Computed values

At the r²SCAN level, the (010) surface of Sc6GeSe2S3 (C2/m) (11.2 Å film) shows a workfunction of 3.0 eV.

At the r²SCAN+rVV10 level, L-SbOF shows a specific heat c_v at 298 K of 0.395 J/g·K.

At the r²SCAN+D3(BJ) level, trigonal CdCl2 (P3m1, trigonal) shows a minimum optical phonon frequency ω_min at the Γ point (imaginary modes negative) of 19.53 1/cm.

According to r²SCAN+U, CsPu2F8 (C2/m) has a current spin polarization of 100 %.

According to r²SCAN and r²SCAN+rVV10, tetragonal BaAgPS4 (I-4, tetragonal) has a max. electronic part of the linear EO coefficient r of 4.48 pm/V.

According to SCAN+rVV10, Ga4As3Sb (Pm) has a calculated band gap of 0.0 eV. Measurements on GaAs0.75Sb0.25 (alloy, F-43m) find a band gap of 1.08 eV (film, 300 K, photoemission).

At the r²SCAN with HSE06's shift level, a-InSbSe (atomic ratio In:Sb:Se = 11:33:56) (remark: a learned potential made the glass; this method failed a lab check: Tauc gap, between like materials) shows a calculated optical gap E_opt from Tauc extrapolation of 1.143 eV.

According to N12, orthorhombic PbCd2Se3 (Imm2, orthorhombic) (fixed PbCd2S3 cell) has an average high-frequency dielectric constant of 7.444 and an orientationally averaged refractive index in the long-wavelength limit of 2.728.